Task: estimate the PET-OMAD-S (machine-learned potential) result for InYAuAg (space group F-43m, No. 216).
Answer: cell volume V (Z = 4) 324.8 Å³

Task: estimate the HSE06 hybrid DFT result for ω-Nb.
Answer: volume of the conventional unit cell 54.71 Å³ and number of atoms in the cell 3

Task: estimate the SevenNet-0 (machine-learned potential) result for CuPb3Se2Te2 (space group Pm, No. 6).
Answer: volume of the conventional unit cell (8 atoms) 249.6 Å³ and volume per atom 31.20 Å³

Q: What does r2SCAN meta-GGA give for Ba2Hg3S2 (space group P4/nmm, No. 129)?
A: The volume of the unit cell (Z = 2) is 440.2 Å³.